At the r2SCAN level, the Sr-Ni-Zn compound Sr5Ni2Zn5 (C2/m) shows an average QTAIM atomic volume of Sr of 22.0 Å3, an average QTAIM atomic volume of Ni of 24.0 Å3 and an average QTAIM atomic volume of Zn of 32.5 Å3.